Simulation summary

monoclinic Ag2MgP2S6 [C2/c], p-type transport; r2SCAN + spin-orbit coupling; Seebeck coefficient S at T = 900 K and doping concentration 1e+18 cm⁻³ 785 μV/K; Seebeck coefficient S at T = 900 K and doping concentration 1e+19 cm⁻³ 586 μV/K; Seebeck coefficient S at T = 900 K and doping concentration 1e+20 cm⁻³ 389 μV/K; Seebeck coefficient S at T = 900 K and doping concentration 1e+21 cm⁻³ 197 μV/K
Ti(TeO3)2 [P21/c], electrons; r2SCAN + spin-orbit coupling; Seebeck coefficient S at T = 900 K and doping concentration 1e+18 cm⁻³ -766 μV/K; Seebeck coefficient S at T = 900 K and doping concentration 1e+19 cm⁻³ -568 μV/K; Seebeck coefficient S at T = 900 K and doping concentration 1e+20 cm⁻³ -371 μV/K; Seebeck coefficient S at T = 900 K and doping concentration 1e+21 cm⁻³ -183 μV/K
monoclinic PdS2 [C2/m], p-type transport; r2SCAN + spin-orbit coupling (remark: The undoped crystal's own electrons and holes change the coefficient by 10 μV/K or more up to 10¹⁹ per cm³ at 300 K, up to 10²⁰ at 600 K and up to 10²⁰ at 900 K, and the second set's often at heavier doping and lower temperature too. Those values, of which some even have their sign reversed, hang on the gap, and on giving electrons and holes the same relaxation time. r2SCAN usually makes a gap too narrow. HSE06 gives these bands a gap of 0.84 eV); Seebeck coefficient S at T = 900 K and doping concentration 1e+18 cm⁻³ -67 μV/K; Seebeck coefficient S at T = 900 K and doping concentration 1e+19 cm⁻³ -55 μV/K; Seebeck coefficient S at T = 900 K and doping concentration 1e+20 cm⁻³ 56 μV/K; Seebeck coefficient S at T = 900 K and doping concentration 1e+21 cm⁻³ 100 μV/K
CaBiO3 [P21/c], electrons; HSE06 + spin-orbit coupling; Seebeck coefficient S at T = 900 K and doping concentration 1e+18 cm⁻³ -630 μV/K; Seebeck coefficient S at T = 900 K and doping concentration 1e+19 cm⁻³ -434 μV/K; Seebeck coefficient S at T = 900 K and doping concentration 1e+20 cm⁻³ -252 μV/K; Seebeck coefficient S at T = 900 K and doping concentration 1e+21 cm⁻³ -116 μV/K
bixbyite In2O3 [Ia-3], holes; HSE06 + spin-orbit coupling (remark: The holes are so heavy that they may hop rather than move in bands, which the calculation assumes); Seebeck coefficient S at T = 900 K and doping concentration 1e+18 cm⁻³ 884 μV/K; Seebeck coefficient S at T = 900 K and doping concentration 1e+19 cm⁻³ 686 μV/K; Seebeck coefficient S at T = 900 K and doping concentration 1e+20 cm⁻³ 488 μV/K; Seebeck coefficient S at T = 900 K and doping concentration 1e+21 cm⁻³ 288 μV/K
monoclinic Bi2WO6 [C2/m], p-type transport; HSE06 + spin-orbit coupling; Seebeck coefficient S at T = 900 K and doping concentration 1e+18 cm⁻³ 777 μV/K; Seebeck coefficient S at T = 900 K and doping concentration 1e+19 cm⁻³ 579 μV/K; Seebeck coefficient S at T = 900 K and doping concentration 1e+20 cm⁻³ 380 μV/K; Seebeck coefficient S at T = 900 K and doping concentration 1e+21 cm⁻³ 186 μV/K
Ba2GeO2S2 [P21/m], electrons; r2SCAN + spin-orbit coupling; Seebeck coefficient S at T = 900 K and doping concentration 1e+18 cm⁻³ -604 μV/K; Seebeck coefficient S at T = 900 K and doping concentration 1e+19 cm⁻³ -407 μV/K; Seebeck coefficient S at T = 900 K and doping concentration 1e+20 cm⁻³ -220 μV/K; Seebeck coefficient S at T = 900 K and doping concentration 1e+21 cm⁻³ -93 μV/K
monoclinic KLiPO3F·H2O [P2_1/c], p-type transport; r2SCAN + spin-orbit coupling (remark: The holes are so heavy that they may hop rather than move in bands, which the calculation assumes); Seebeck coefficient S at T = 900 K and doping concentration 1e+18 cm⁻³ 823 μV/K; Seebeck coefficient S at T = 900 K and doping concentration 1e+19 cm⁻³ 624 μV/K; Seebeck coefficient S at T = 900 K and doping concentration 1e+20 cm⁻³ 426 μV/K; Seebeck coefficient S at T = 900 K and doping concentration 1e+21 cm⁻³ 225 μV/K
BaSr2O3 [Immm], holes; HSE06 + spin-orbit coupling; Seebeck coefficient S at T = 900 K and doping concentration 1e+18 cm⁻³ 782 μV/K; Seebeck coefficient S at T = 900 K and doping concentration 1e+19 cm⁻³ 583 μV/K; Seebeck coefficient S at T = 900 K and doping concentration 1e+20 cm⁻³ 384 μV/K; Seebeck coefficient S at T = 900 K and doping concentration 1e+21 cm⁻³ 180 μV/K
delafossite AgAlO2 [R-3m], negative charge carriers (e⁻); HSE06 + spin-orbit coupling; Seebeck coefficient S at T = 900 K and doping concentration 1e+18 cm⁻³ -590 μV/K; Seebeck coefficient S at T = 900 K and doping concentration 1e+19 cm⁻³ -392 μV/K; Seebeck coefficient S at T = 900 K and doping concentration 1e+20 cm⁻³ -205 μV/K; Seebeck coefficient S at T = 900 K and doping concentration 1e+21 cm⁻³ -72 μV/K
orthorhombic Ca4BiNTe [Cmcm], p-type transport; r2SCAN + spin-orbit coupling (remark: The undoped crystal's own electrons and holes change the coefficient by 10 μV/K or more up to 10¹⁸ per cm³ at 900 K, and the second set's often at heavier doping and lower temperature too. Those values hang on the gap, and on giving electrons and holes the same relaxation time. r2SCAN usually makes a gap too narrow. HSE06 gives these bands a gap of 0.87 eV); Seebeck coefficient S at T = 900 K and doping concentration 1e+18 cm⁻³ 258 μV/K; Seebeck coefficient S at T = 900 K and doping concentration 1e+19 cm⁻³ 329 μV/K; Seebeck coefficient S at T = 900 K and doping concentration 1e+20 cm⁻³ 168 μV/K
Sr3YRhO6 [R-3c], holes; HSE06 + spin-orbit coupling (remark: The holes are so heavy that they may hop rather than move in bands, which the calculation assumes); Seebeck coefficient S at T = 900 K and doping concentration 1e+18 cm⁻³ 836 μV/K; Seebeck coefficient S at T = 900 K and doping concentration 1e+19 cm⁻³ 638 μV/K; Seebeck coefficient S at T = 900 K and doping concentration 1e+20 cm⁻³ 439 μV/K; Seebeck coefficient S at T = 900 K and doping concentration 1e+21 cm⁻³ 241 μV/K
rhombohedral SbSiTe3 [R-3], p-type transport; r2SCAN + spin-orbit coupling (remark: The undoped crystal's own electrons and holes change the coefficient by 10 μV/K or more up to 10¹⁸ per cm³ at 600 K and up to 10¹⁹ at 900 K, and the second set's often at heavier doping and lower temperature too. Those values hang on the gap, and on giving electrons and holes the same relaxation time. r2SCAN usually makes a gap too narrow. HSE06 gives these bands a gap of 0.66 eV); Seebeck coefficient S at T = 900 K and doping concentration 1e+18 cm⁻³ 36 μV/K; Seebeck coefficient S at T = 900 K and doping concentration 1e+19 cm⁻³ 372 μV/K; Seebeck coefficient S at T = 900 K and doping concentration 1e+20 cm⁻³ 240 μV/K; Seebeck coefficient S at T = 900 K and doping concentration 1e+21 cm⁻³ 84 μV/K
half-Heusler ThPtSn, negative charge carriers (e⁻); r2SCAN + spin-orbit coupling (remark: The undoped crystal's own electrons and holes change the coefficient by 10 μV/K or more up to 10¹⁸ per cm³ at 600 K and up to 10¹⁹ at 900 K, and the second set's often at heavier doping and lower temperature too. Those values hang on the gap, and on giving electrons and holes the same relaxation time. HSE06 gives these bands a gap of 0.95 eV); Seebeck coefficient S at T = 900 K and doping concentration 1e+18 cm⁻³ -77 μV/K; Seebeck coefficient S at T = 900 K and doping concentration 1e+19 cm⁻³ -420 μV/K; Seebeck coefficient S at T = 900 K and doping concentration 1e+20 cm⁻³ -359 μV/K; Seebeck coefficient S at T = 900 K and doping concentration 1e+21 cm⁻³ -182 μV/K
monoclinic NbAs2 [C2/m], p-type transport; r2SCAN + spin-orbit coupling (remark: The undoped crystal's own electrons and holes change the coefficient by 10 μV/K or more up to 10²⁰ per cm³ at 300 K, up to 10²¹ at 600 K and up to 10²¹ at 900 K, and the second set's often at heavier doping and lower temperature too. Those values, of which some even have their sign reversed, hang on the overlap, and on giving electrons and holes the same relaxation time. r2SCAN can close a real gap. HSE06 gives these bands no gap); Seebeck coefficient S at T = 900 K and doping concentration 1e+18 cm⁻³ -20 μV/K; Seebeck coefficient S at T = 900 K and doping concentration 1e+19 cm⁻³ -18 μV/K; Seebeck coefficient S at T = 900 K and doping concentration 1e+20 cm⁻³ -3 μV/K; Seebeck coefficient S at T = 900 K and doping concentration 1e+21 cm⁻³ 71 μV/K
monoclinic C4H5AgN2 [P2_1/c], p-type transport; HSE06 + spin-orbit coupling; Seebeck coefficient S at T = 900 K and doping concentration 1e+18 cm⁻³ 778 μV/K; Seebeck coefficient S at T = 900 K and doping concentration 1e+19 cm⁻³ 580 μV/K; Seebeck coefficient S at T = 900 K and doping concentration 1e+20 cm⁻³ 381 μV/K; Seebeck coefficient S at T = 900 K and doping concentration 1e+21 cm⁻³ 178 μV/K